DFT results

α-NaVO3 [C2/c] / a symmetry test for piezoelectricity / largest ratio of the squared effective piezoelectric coefficient e31,f to the absolute permittivity: 0.0 GPa / hydrostatic piezoelectric coefficient dh: 0.0 pC/N / maximum shear piezoelectric coefficient: 0.0 pC/N / largest squared coupling factor of the thickness-shear mode: 0.0 %
delafossite CuScO2 [R-3m] / a symmetry test for piezoelectricity / largest ratio of the squared effective piezoelectric coefficient e31,f to the absolute permittivity: 0.0 GPa / hydrostatic piezoelectric coefficient dh: 0.0 pC/N / maximum shear piezoelectric coefficient: 0.0 pC/N / largest squared coupling factor of the thickness-shear mode: 0.0 %